Simulation summary

HfSi$_{4}$C$_{3}$Ge$_{2}$ in I$\bar{4}$m2 by GFN1-xTB (tight binding) (remark: doubtful: it relaxed to a cell whose proportions differ from the given one's by over 8%) → conventional cell volume 316.5 Å³, number of atoms in the cell 20
SrN in C2/m by SevenNet-0 (machine-learned potential) → conventional cell volume 350.5 Å³, number of atoms in the cell 16
K$_{2}$GeCl$_{6}$ in I4/m by r2SCAN+rVV10 → conventional cell volume 449.3 Å³, number of formula units Z 2
KLiCd$_{3}$S$_{4}$ in I$\bar{4}$m2 by HSEsol → conventional cell volume 434.3 Å³, number of formula units Z 2